Computed values

crystal	space group	method	result
ZrNbNiP	No. 11	r²SCAN	mean Bader basin volume (Zr) 14.1 Å³; mean Bader basin volume (Nb) 15.2 Å³; mean Bader basin volume (Ni) 14.7 Å³; mean Bader basin volume (P) 18.1 Å³
Hf2ZrPtAu2Al3	Amm2	r²SCAN	mean Bader basin volume (Hf) 14.2 Å³; mean Bader basin volume (Zr) 14.3 Å³; mean Bader basin volume (Pt) 33.5 Å³; mean Bader basin volume (Au) 30.5 Å³; mean Bader basin volume (Al) 8.2 Å³